crystal & space group & theory & remark & total magnetic moment [μB per formula unit] \\
\hline
CdSiTe$_4$Tl$_2$ & I$\bar{4}$2m & DFT-PBEsol & - & 0.00 \\
Lu2MgTiO6 & P21/c & DFT-r2SCAN & - & 0.00 \\
GdNaSe$_2$ & R$\bar{3}$m & r2SCAN+rVV10 & - & 0.00 \\
KScTe$_2$ & R$\bar{3}$m & DFT-r2SCAN & - & 0.00 \\
Eu2PdCuP2 & P-6m2 & DFT-HSE06 & another spin order may be lower & 13.86 \\
BrCrS & Pmmn & DFT (LDA) & - & 3.0 \\
N$_3$Ta$_5$ & Cmc2$_1$ & DFT-r2SCAN & - & 0.00 \\
C$_2$Li$_2$MgO$_6$ & C2 & PBE0 & - & 0.00 \\
Co2CuAl & Fmmm & WC & another spin order may be lower & 2.12 \\
Br$_2$La$_2$Rh & R$\bar{3}$m & r2SCAN+D3 & - & 0.00 \\
Cl$_9$Cs$_3$Cu$_2$Hg & P$\bar{3}$m1 & r2SCAN+U+rVV10 & - & 0.92 \\
GdIrSi3 & I4mm & DFT-PBEsol & other calculations of this phase find no net moment & 6.88 \\